Computed values

| Compound | Symmetry | Case | Method | Remark | Static dielectric constant | experimental value |
|---|---|---|---|---|---|---|
| RbScO<sub>2</sub> | P6<sub>3</sub>/mmc | uniaxial strain ∥ [1-100]: +2%, transverse dimensions constant | DFT (r2SCAN) | - | 18.7 | - |
| Al2Se3 | Cc | - | DFT (PBEsol) | - | 9.9 | - |
| La2Sc3In2N7 | R3m | - | DFT (r2SCAN) | doubtful | 84.0 | - |
| artroeite (PbAl(OH)<sub>2</sub>F<sub>3</sub>) | - | - | r2SCAN and r2SCAN+rVV10 | - | 11.2 | - |
| Na<sub>4</sub>Cl<sub>3</sub>Br | Pm-3m | - | r2SCAN+D3(BJ)-ATM | - | 5.7 | - |
| NaHg2AlS4 | I-42m | - | DFT (PBEsol) | doubtful | 13.4 | - |
| Ca2CuO2F2 | I4/mmm | - | PBEsol+U | - | 12.8 | - |
| CaHf<sub>2</sub>WO<sub>8</sub> | Cmmm | - | DFT (r2SCAN) | - | 40.3 | - |
| wurtzite GaN | P63mc | +3% biaxial strain in the (10-10) plane | GAM | doubtful | 12.7 | unstrained GaN (2H, P63mc): static permittivity 8.9 |
| AlInSSe<sub>2</sub> | Cc | - | DFT (PBEsol) | - | 10.8 | - |
| Na2TeO3 | P21/c | - | DFT (r2SCAN) | - | 7.9 | - |
| LaCuZnP<sub>2</sub> | P3m1 | - | DFT (r2SCAN) | - | 25.9 | - |
| SrZnSb | C2/m | - | r2SCAN and r2SCAN+rVV10 | - | 19.2 | - |
| Ga3AsSe3 | Cm | - | r2SCAN and r2SCAN+rVV10 | - | 11.2 | - |
| Mg<sub>2</sub>ZnSeTe<sub>2</sub> | I-4m2 | - | DFT (PBEsol) | - | 8.9 | - |
| BiAuO<sub>3</sub> | Pbcm | - | DFT (r2SCAN) | - | 26.8 | - |
| Ca<sub>3</sub>Ga<sub>2</sub>O<sub>6</sub> | I4/mmm | under 6 GPa pressure | DFT (r2SCAN) | - | 24.6 | - |
| Na<sub>2</sub>HgS<sub>2</sub> | I4/mmm | - | DFT (r2SCAN) | - | 6.5 | - |
| MnSc<sub>2</sub>CrO<sub>6</sub> | P2<sub>1</sub>/c | - | r2SCAN+U and HSE06 | - | 17.2 | - |
| CsGdHgSe<sub>3</sub> | Cmcm | - | r2SCAN+rVV10 and PBEsol | - | 13.3 | - |
| BiTeF | P6<sub>3</sub>mc | +2% (0001) biaxial strain | DFT (r2SCAN) | - | 63.6 | - |
| Sr4SnSe5 | I4 | - | r2SCAN and r2SCAN+rVV10 | - | 18.6 | - |
| lanthanum dititanate | P2<sub>1</sub> | - | DFT (r2SCAN) | - | 61.4 | static permittivity 47 (ceramic, at 7.8 GHz) |
| MgSnAsP | I2<sub>1</sub>2<sub>1</sub>2<sub>1</sub> | - | DFT (PBEsol) | doubtful | 13.2 | - |
| samarium aluminate | Pnma | - | DFT (r2SCAN) | - | 19.2 | static permittivity 19 |
| CsGeSe<sub>3</sub> | P-1 | - | DFT (r2SCAN) | - | 9.2 | - |
| Y<sub>3</sub>NTe<sub>3</sub> | P2<sub>1</sub>/c | - | r2SCAN and r2SCAN+rVV10 | - | 18.2 | - |
| Mg<sub>4</sub>Sb<sub>5</sub>As<sub>3</sub> | P1 | - | DFT (r2SCAN) | - | 10.4 | - |
| AgCSO3F3 | R-3 | - | r2SCAN and r2SCAN+rVV10 | - | 4.5 | - |
| potassium iodate | R3c | - | DFT (r2SCAN) | - | 9.3 | KIO3 (P1): static permittivity 16.85 (298 K, at 2 MHz) |
| Ba<sub>3</sub>SiS<sub>4</sub>O | R3m | - | DFT (r2SCAN) | - | 12.0 | - |
| lithium aluminate | I-42d | - | DFT (r2SCAN) | - | 5.8 | - |